DFT results

formula  symmetry  theory  result
PdHfO4  Pca21  r²SCAN  unit cell volume 271.4 Å³; number of atoms in the cell 24
tetragonal Pd₂GdSi₂  I4/mmm  r²SCAN  unit cell volume 171.7 Å³; number of formula units Z 2
orthorhombic GeAl₂O₄  Ama2  r²SCAN  volume of the unit cell 384.9 Å³; number of formula units Z 4
hexagonal Rh₆LaGe₄  P6̄m2  r²SCAN  unit cell volume 173.1 Å³; number of atoms in the cell 11
Sr4AuInN2  Amm2  SevenNet-l3i5 (machine-learned potential)  volume of the unit cell 406.7 Å³; number of atoms in the cell 16
orthorhombic MoTa₂N₅  Cmcm  r2SCAN+rVV10  volume of the unit cell 399.4 Å³; number of formula units Z 4; volume per atom 12.48 Å³
B2 RuAl  Pm3̄m  SCAN  volume of the conventional unit cell (2 atoms) 26.25 Å³
monoclinic TiHfSe₄  Pc  PBEsol  unit cell volume 255.4 Å³; number of formula units Z 2
triclinic CdKSbBrF₅  P1  PBEsol  volume of the unit cell 198.8 Å³; number of formula units Z 1
La2RhIn3  Pmm2  r²SCAN  volume of the unit cell (Z = 1) 161.6 Å³; volume per atom 26.94 Å³
orthorhombic Al₂SiO₅  Cmcm  r²SCAN  cell volume (Z = 4) 294.3 Å³
tetragonal Al₃GaRh₄La₂  P4̄m2  HSE06  unit cell volume 187.1 Å³; number of atoms in the cell 10
AgCrSe2  R-3m  PET-OMat-S (machine-learned potential)  volume of the unit cell (hexagonal axes, 12 atoms) 242.2 Å³
tetragonal AuCsS₂  P4/mbm  PBEsol  volume of the conventional unit cell 227.2 Å³; number of formula units Z 2; volume per atom 28.40 Å³
triclinic In₂Zn₂Ag₂Se₃S₃  P1  SevenNet-0+D3(BJ) (machine-learned potential)  cell volume 290.2 Å³; number of formula units Z 1
orthorhombic RhPd₂Ge  Fmmm  r²SCAN  volume of the conventional unit cell 466.6 Å³; number of atoms in the cell 32
tetragonal ordered MgGa₀.₈Al₀.₂  P4/mmm  r²SCAN  unit-cell volume (10 atoms) 184.7 Å³
hexagonal W₂NbTaSe₈  P6̄m2  GFN1-xTB (tight binding)  conventional cell volume 221.2 Å³; number of formula units Z 1; volume per atom 18.44 Å³
triclinic AlInCu₂SeS₃  P1  r²SCAN  volume of the conventional unit cell (8 atoms) 164.1 Å³; volume per atom 20.52 Å³
Sn2GeS3Se3  P31m  r2SCAN+D3(BJ)-ATM  cell volume (9 atoms) 214.7 Å³
hexagonal ZnAgRhY₃Mg₃  P6̄  PBEsol  unit cell volume (9 atoms) 194.9 Å³; volume per atom 21.66 Å³
cubic NiV₆As  Pm3̄  r²SCAN  unit cell volume 102.9 Å³; number of formula units Z 1; volume per atom 12.86 Å³
trigonal Zn₃STe₂  P3m1  PET-OMat-S (machine-learned potential)  cell volume (6 atoms) 158.1 Å³
triclinic AuAg₃O₆  P1  PBEsol  unit cell volume (10 atoms) 125.6 Å³
hexagonal Cu₁₅Pt  P6̄m2  EAM (force field)  volume of the unit cell (16 atoms) 190.4 Å³
tetragonal ordered InAs₀.₈Sb₀.₂  I4̄m2  PET-OMAD-S+D3(BJ) (machine-learned potential)  unit cell volume (20 atoms) 570.4 Å³
cubic LiF  Fm3̄m  r²SCAN  unit cell volume 63.52 Å³; number of atoms in the cell 8
monoclinic NbTaCSe₂  C2/m  r2SCAN+D3(BJ)  cell volume (20 atoms) 345.9 Å³
cubic SnHf₅N₈  F4̄3m  PET-OMAD-S (machine-learned potential)  unit cell volume (Z = 4) 728.8 Å³; volume per atom 13.01 Å³
orthorhombic MoPtS₄  Imma  SCAN  unit cell volume 479.7 Å³; number of atoms in the cell 24
orthorhombic TaAgK₂S₄  Fddd  PBE  unit cell volume 1866 Å³; number of atoms in the cell 64
rhombohedral AgBa₂P  R3m  r2SCAN+rVV10  unit-cell volume (hexagonal axes) 450.6 Å³; number of formula units Z 3